## Os2HoK3O9 (P-3m1, #164)
r2SCAN results
cell volume V (Z = 1): 194.6 Å³

## Ba2Zn (C2/m)
PBEsol results
cell volume V: 240.3 Å³
number of formula units Z: 2

## In2Y2SeS5 (P1, #1)
SevenNet-0 (machine-learned potential) results
cell volume V (10 atoms): 249.9 Å³

## SnGeSe4 (I-4)
r2SCAN+rVV10 results
cell volume V: 345.8 Å³
number of atoms in the cell: 12

## In2TiO5 (indium titanate) (Imm2, #44)
optB86b-vdW results
cell volume V: 216.0 Å³
number of formula units Z: 2

## C54 TiSi2 (Fddd)
LAK results
cell volume V: 338.6 Å³
number of formula units Z: 8

## NbCoSe2 (P2_1/c, #14)
r2SCAN+rVV10 results
cell volume V: 312.8 Å³
number of formula units Z: 4
volume per atom: 19.55 Å³

## KZrO3 (C2/m)
MACE-MPA-0 (machine-learned potential) results
cell volume V (20 atoms): 303.8 Å³

## B4O5S (C2, #5)
PBE results
cell volume V (Z = 4): 1306 Å³

## Hf2S3 (C2/m, #12)
LDA results
cell volume V (20 atoms): 371.3 Å³

## PdLaO2Cl (Pnma, #62)
r2SCAN results
cell volume V: 354.8 Å³
number of formula units Z: 4

## GaMoTa2 (Fm-3m, #225)
PET-MAD-S 1.6 (machine-learned potential) results
cell volume V (Z = 4): 260.1 Å³

## Cs2GeI4 (Fmm2)
r2SCAN+rVV10 results
cell volume V: 1296 Å³
number of formula units Z: 4
volume per atom: 46.27 Å³

## rocksalt holmium bismuthide
PBE results
cell volume V: 250.3 Å³
number of formula units Z: 4
volume per atom: 31.29 Å³

## ScAgS2 (P3m1, #156)
r2SCAN results
cell volume V (Z = 1): 83.52 Å³

## W3V2Ti2 (R-3m, #166)
PBEsol results
cell volume V (hexagonal axes): 313.0 Å³
number of formula units Z: 3

## Au2Y3Ge4 (C2/m, #12)
r2SCAN results
cell volume V (Z = 2): 383.4 Å³

## In4N3P (Pmm2, #25)
GFN1-xTB (tight binding) results
cell volume V (8 atoms): 155.8 Å³

## ordered Cd0.25Zn0.75O (R-3m, #166)
PBEsol results
cell volume V (hexagonal axes): 252.7 Å³
number of atoms in the cell: 24

## TaCu2CsS4 (C2/m, #12)
HSE06 results
cell volume V: 370.6 Å³
number of atoms in the cell: 16

## SnNa2K2O4 (C2/m, #12)
r2SCAN+D3(BJ) results
cell volume V: 280.5 Å³
number of atoms in the cell: 18

## HgCd2 (I4/mmm)
r2SCAN results
cell volume V: 136.9 Å³
number of formula units Z: 2
volume per atom: 22.82 Å³

## AlTi2NbB (P4/mmm, #123)
PET-MAD-S 1.6 (machine-learned potential) results
cell volume V: 78.25 Å³
number of atoms in the cell: 5

## rutile magnesium fluoride
PBE results
cell volume V (6 atoms): 68.28 Å³

## Ga4SiGeSe2 (I-4)
M06-SX results
cell volume V: 372.9 Å³
number of formula units Z: 2

## Nb4TaTiN6 (P3m1, #156)
PET-OMat-S (machine-learned potential) results
cell volume V (12 atoms): 130.6 Å³

## Ta10Ag10Zn17Ge4 (P4/m)
r2SCAN results
cell volume V (Z = 1): 648.2 Å³
volume per atom: 15.81 Å³

## ordered Hf0.5Zr0.5S2 (P-3m1, #164)
SevenNet-l3i5+D3(BJ) (machine-learned potential) results
cell volume V: 262.1 Å³
number of atoms in the cell: 12

## ZnHoCsTe3 (Cmcm, #63)
revTPSS results
cell volume V (24 atoms): 866.2 Å³

## fcc cobalt monohydride
PBEsol results
cell volume V: 48.63 Å³
number of formula units Z: 4
volume per atom: 6.079 Å³

## NbTlOBr4 (C2, #5)
r2SCAN+rVV10 results
cell volume V (Z = 2): 378.4 Å³

## SrBaSb2O6 (Cm, #8)
MS1 results
cell volume V: 300.4 Å³
number of formula units Z: 2